Formula & Symmetry & Functional & Result \\
\hline
Hg4STe3 & No. 8 & GGA-PBEsol & unit-cell volume 515.7 Å³; number of formula units Z 2 \\
hcp Ni & P63/mmc & DFT-LDA & unit cell volume 20.11 Å³; number of atoms in the cell 2 \\
Ra3Sr3S5O & No. 8 & GGA-PBEsol & cell volume 686.5 Å³; number of formula units Z 2 \\
NbV3Mo2Al2 & C2 & r2SCAN meta-GGA & unit-cell volume (Z = 2) 236.5 Å³; volume per atom 14.78 Å³ \\
LiAgF4 & No. 14 & PET-MAD-S 1.6+D3(BJ) (machine-learned potential) & unit cell volume 303.8 Å³; number of atoms in the cell 24 \\
Bi3Te3BrCl2 & P31m & r²SCAN+D3 & cell volume 305.9 Å³; number of atoms in the cell 9 \\
stibnite (Sb2S3) & - & OFR2 & cell volume (20 atoms) 491.2 Å³ \\
HfFeGe & No. 189 & SevenNet-0 (machine-learned potential) & unit cell volume 137.7 Å³; number of formula units Z 3 \\
MnPtSb & No. 216 & GGA-PBE & cell volume V (12 atoms) 242.0 Å³ \\
YSc2InN4 & R-3m & MACE-MPA-0 (machine-learned potential) & unit cell volume (hexagonal axes) 305.7 Å³; number of atoms in the cell 24 \\
BaLaGa2Ge2 & No. 164 & GGA-PBEsol & unit cell volume (Z = 1) 148.7 Å³ \\
Ba7Al3O2 & No. 65 & GGA-PBEsol & volume of the conventional unit cell (24 atoms) 741.9 Å³; volume per atom 30.91 Å³ \\